1. Ru on Ga2AsSb(110): DFT-r2SCAN interfacial energy 0.856 J m⁻²
2. ScVCo₂Sb₂ [Pmn2₁, no. 31], at 600 kelvin: DFT-r2SCAN κph ∥ a 5.6 W/mK, lattice thermal conductivity along the b axis 4.5 W/mK, c-axis lattice thermal conductivity 5.7 W/mK
3. Fr2NaCaF6 [Fm-3m]: DFT-r2SCAN calculated band gap Eg 0.00 eV
4. Pt2SnS6 [C2/m], Sn vacancy: r²SCAN+rVV10 with HSE06 band edges (remark: further charges may be stable) ZPL energy for hole capture by the -2 charge state 1.32 eV, Franck-Condon shift dFC for capture of a hole by a center of charge -2 0.17 eV, mean phonon energy Eph for capture of a hole by the -2 charge state 19 meV, Huang–Rhys factor S (lower bound, hole capture, q = -2) 9.4, classical activation barrier to radiationless hole capture at a centre of charge -2 1.89 eV, luminescence peak if a centre of charge -2 captures a hole radiatively 1.15 eV
5. Cu₂CdGeO₄ [I-42m, no. 121]: DFT-r2SCAN net magnetic moment μ 0.00 μ_B/atom
6. monazite-type BiPO₄ [P2₁/c, no. 14], promethium-for-bismuth substitution, at the chemical potential limit most favorable to the defect: r²SCAN with HSE06 band edges defect formation energy at mid-gap 0.02 eV
7. amorphous La59Hf31Zr5Te5 oxide: r²SCAN+rVV10 (remark: a learned potential made the glass) Cahill-Watson-Pohl minimum thermal conductivity at T = 300 K 0.74 W/mK, Cahill–Pohl κ_min in the high-temperature limit 0.79 W/mK, longitudinal elastic wave speed 4.39 km/s, shear-wave velocity VS 2.21 km/s
8. Na₃Nd(BO₃)₂ [P2₁/c, no. 14]: DFT-r2SCAN (remark: without LO-TO splitting) highest Γ-point phonon frequency 1346 cm^-1
9. orthorhombic LaInO₃ [Pnma, no. 62], lanthanum-on-indium antisite: r²SCAN with HSE06 band edges emission linewidth at 300 K for electron capture by the +1 charge state 0.63 eV
10. BaCr(PO₄)₂ [C2/m, no. 12]: r²SCAN+U (remark: the magnetic order is undecided) largest local moment 1.78 Bohr magnetons, spontaneous magnetization 0.15 T, min(E_non-FM) − EFM 0.0 meV per magnetic atom
11. Mg₅Pd₄Al [P4/mmm, no. 123]: DFT-r2SCAN unscreened free-carrier plasma energy ħω_p 6.06 eV, minimum Drude plasma frequency over polarization directions 5.68 eV, lowest plasmon excitation energy 7.94 eV, Q_LSP (−ε′/ε″) at 633 nm 1.1, opaque-surface solar absorptance α_sol 24 %, daylight transmittance of a 10 nm film 31 %
12. HfPd₂ [I4/mmm, no. 139]: DFT-r2SCAN bulk modulus B0 172 GPa
13. ZnTiF6 [R-3], F vacancy, in the growth that favours it most: r²SCAN with HSE06 band edges defect formation energy ΔHD,q (q = +1, EF = EV) -4.09 eV, defect formation energy ΔHD,q (q = 0, EF = EV) 1.39 eV, defect formation energy ΔHD,q (q = -1, EF = EV) 7.71 eV
14. ZrNbO₄F [P222₁, no. 17], electron carriers: HSE06 + spin-orbit coupling Seebeck coefficient S at T = 300 K and doping concentration 1e+18 cm⁻³ -660 μV K⁻¹, Seebeck coefficient S at T = 300 K and doping concentration 1e+19 cm⁻³ -462 μV K⁻¹, Seebeck coefficient S at T = 300 K and doping concentration 1e+20 cm⁻³ -267 μV K⁻¹, Seebeck coefficient S at T = 300 K and doping concentration 1e+21 cm⁻³ -98 μV K⁻¹
15. MoRh [P4/mmm]: DFT-r2SCAN formation energy per atom -0.18 eV per atom
16. Tl2VBr4F2 [I4/mmm]: r²SCAN+U+rVV10 hole effective mass in the ab plane 1.2 m0, hole eff. mass (c direction) 0.45 m0
17. NbPtMo₂Se₈ [Pmm2, no. 25]: HSE06+D3(BJ) electronic density of states near the Fermi level (within about 0.4 eV) 0.377 states/eV per atom
18. Pt3V2S8 [Pbam], (110) surface, ending in Pt over S, S and V, from the bulk band edges: DFT-HSE06 surface EA 4.75 eV
19. LuRuH4 [Ama2]: DFT-r2SCAN width of the hyperbolic region 1.51 eV, mean interband ε″ (800–2500 nm) 2.2
20. FeZr₆Cl₁₄ [Cmce, no. 64]: r²SCAN+rVV10 rms displacement u_rms of Fe along [100] at T = 298 K 0.086 Å, rms displacement u_rms of Fe along [010] at T = 298 K 0.085 Å, rms vibrational amplitude of iron in the c direction at 298 K 0.084 Å, rms displacement u_rms of Zr along [100] at T = 298 K 0.102 Å, rms displacement u_rms of Zr along [010] at T = 298 K 0.100 Å, rms vibrational amplitude of zirconium in the c direction at 298 K 0.100 Å
21. La₃Ir₇Pd₂ [R-3m, no. 166]: SG4 volume 18.0 Å³/atom
22. Ag₂SiS₃ [Cmc2₁, no. 36]: DFT-r2SCAN maximum polar LO phonon wavenumber 602 cm^-1
23. NaCuMgSiS₄ [Pc, no. 7]: r²SCAN, of the electrons alone, at long wavelengths linear birefringence 0.019, refractive index n 2.168
24. K₂Ca₃Co₈Ge₈ [I4/mmm, no. 139]: r²SCAN+rVV10 formation energy per atom -0.29 eV per atom